a learned potential predicts that MnO4Zn3 [I-42m] (pair: Mn Zn) has a cost of the cheapest exchange of two atoms by a learned potential, in cells that it relaxed and DFT didn't of -0.02 eV and a height of the lowest other order in the smallest cells, or in any if it lies clearly below the crystal, by a learned potential, in cells that it relaxed and DFT didn't of 0.0 meV per atom.